Computed values

DFT-r2SCAN predicts that InY3O6 (P1) has a total magnetic moment per atom of 0.00 μB per atom. DFT-r2SCAN gives GdYAgIn (F-43m) a total magnetic moment per atom of 0.00 μB per atom.